Computed values

formula  system  functional  remark  dopant-induced shift of the electron Schottky barrier [eV]
Zn in place of Ga or In at the interface of TiN(001) on In0.5Ga0.5As(001)  1.44×10¹⁴ per cm²  DFT (r2SCAN)  the Fermi level reaches a band edge; includes band bending; an idealized interface; this method failed its lab check on Si and Ge  0.65
carbon replacing silicon at the interface between NiSi(100) and Si(111)  1.3 x 10^14 cm^-2  DFT (r2SCAN)  another sort of site lies lower; an idealized interface; this method failed its lab check  0.09